First-principles data

Task: estimate the r2SCAN result for Hf$_2$Zr$_4$In$_3$C$_3$ [C2/c].
Answer: average volume per atom 18 Å³ per atom

Q: What does DD-RSH-CAM give for Si replacing Al in MgAl$_2$Se$_4$ [R$\bar{3}$m]?
A: The trap level E$_t$ − E$_v$ (1+/1-) is 1.64 eV and the trap depth E$_c$ − E$_t$ (1+/1-) is 1.05 eV.

Task: estimate the r2SCAN result for Pd$_3$Te$_8$ [R$\bar{3}$].
Answer: E$_f$ -0.2 eV/atom

Q: What does mTASK give for Pb$_3$MgSe$_2$Te$_2$ [R3m] ((10$\bar{1}$0) plane strained biaxially by -1%)?
A: The computed energy band gap is 1.5 eV.

Task: estimate the r2SCAN+rVV10 result for MnFeSe$_4$ [P2/m].
Answer: compression modulus 39 GPa

Task: estimate the r2SCAN+rVV10 result for BaAgSn$_2$S$_6$ [C2/c] (remark: elastically unstable).
Answer: elastic constant C$_{11}$ 70.7 GPa, elastic constant C$_{12}$ 38.9 GPa, elastic constant C$_{13}$ 26.9 GPa, elastic constant C$_{22}$ 70.9 GPa, elastic constant C$_{23}$ 22.0 GPa and elastic constant C$_{33}$ 61.0 GPa

Q: What does r2SCAN give for Pd$_3$PtIn$_4$ [R3]?
A: The elastic constant C$_{15}$ is 0.7 GPa.

Q: What does r2SCAN+rVV10 give for ordered CdSe$_{0.25}$S$_{0.75}$ [R3m]?
A: The D$_{calc}$ is 5.02 g/cm^3, the energy relative to competing phases is 7 meV/atom and the atomization energy per atom is 2.92 eV/atom.